Compound; Symmetry; Functional; Result
LiZnBO3; No. 2; r2SCAN; "elastic constant (C24) 34.4 GPa; elastic constant (C25) -2.9 GPa; elastic constant (C26) -6.5 GPa; elastic constant (C34) 51.4 GPa; elastic constant (C35) 4.8 GPa; elastic constant (C36) -7.1 GPa"
Y-Mg-Au compound YMgAu2; No. 225; r2SCAN; "elastic constant (C11) 124 GPa; elastic constant (C12) 76.8 GPa; elastic constant (C44) 18.8 GPa"
In2Se2S; No. 12; r²SCAN+rVV10; "elastic constant (C11) 27.8 GPa; elastic constant (C12) 9.9 GPa; elastic constant (C13) 5.1 GPa; elastic constant (C22) 83.8 GPa; elastic constant (C23) 15.3 GPa; elastic constant (C33) 77.9 GPa"
ZnSnBiSb; R3m; r²SCAN+rVV10; "elastic constant (C11) 74.3 GPa; elastic constant (C12) 38.4 GPa; elastic constant (C13) 25.4 GPa; elastic constant (C33) 75.0 GPa; elastic constant (C44) 17.8 GPa; elastic constant (C14) -5.5 GPa"
Ta-Ni-Ru-Sn compound Ta2NiRuSn2; No. 122; r2SCAN; "elastic constant (C11) 283 GPa; elastic constant (C12) 120 GPa; elastic constant (C13) 118 GPa; elastic constant (C33) 281 GPa; elastic constant (C44) 79.6 GPa; elastic constant (C66) 79.6 GPa"
Sc5Zr; Amm2; r2SCAN; "elastic constant (C44) 35.8 GPa; elastic constant (C55) 33.8 GPa; elastic constant (C66) 34.2 GPa"
Sc6Sn2CN; No. 123; r2SCAN; "elastic constant (C11) 232 GPa; elastic constant (C12) 51.4 GPa; elastic constant (C13) 51.7 GPa; elastic constant (C33) 234 GPa; elastic constant (C44) 84.0 GPa; elastic constant (C66) 83.8 GPa"
Sc-Rh-Ag-Ga compound Sc4RhAgGa2; No. 166; r2SCAN; "elastic constant (C11) 164 GPa; elastic constant (C12) 75.3 GPa; elastic constant (C13) 58.9 GPa; elastic constant (C33) 186 GPa; elastic constant (C44) 27.2 GPa; elastic constant (C14) -16.3 GPa"
pyrophanite (MnTiO3); -; r²SCAN+U; elastic constant (C15) 7.2 GPa
Mg2RhP (magnesium rhodium phosphide); No. 38; r2SCAN; "elastic constant (C44) 24.1 GPa; elastic constant (C55) 31.1 GPa; elastic constant (C66) 43.7 GPa"
Fe2P5O15; No. 7; r²SCAN+U; elastic constant (C46) 15.5 GPa
Tm-Co-Bi compound Tm6CoBi2; No. 189; r²SCAN+rVV10; "elastic constant (C11) 108 GPa; elastic constant (C12) 55.1 GPa; elastic constant (C13) 43.3 GPa; elastic constant (C33) 101 GPa; elastic constant (C44) 50.8 GPa"